Within rev-vdW-DF2, Co4AgSn5 (P4/mmm) (remark: another spin order may be lower) is found to have a net magnetisation of 2.23 μB per formula unit.
Within DFT (r2SCAN), π-YBO3 is found to have a net magnetisation of 0.00 μB per formula unit.
Within DFT (r2SCAN), Ni5Cu (P-6m2, no. 187) (remark: other calculations of this phase find no net moment) is found to have a net magnetisation of 3.42 μB per formula unit.
Sc2MnCo3 (P-3m1, no. 164) was studied in DFT (r2SCAN) (remark: another spin order may be lower), where its net magnetisation equals 4.79 μB per formula unit.
CrVS3 (P2_1/m, no. 11) was studied in DFT (r2SCAN), where its net magnetisation equals 0.00 μB per formula unit.
Within r2SCAN+rVV10, Hf4ZnN2 (R-3m, no. 166) is found to have a net magnetisation of 0.00 μB per formula unit.
CuScS2 (P3m1, no. 156) was studied in r2SCAN+rVV10, where its net magnetisation equals 0.00 μB per formula unit.
UBiTe (P4/nmm, no. 129) was studied in hybrid DFT (HSE06), where its net magnetisation equals 2.87 μB per formula unit.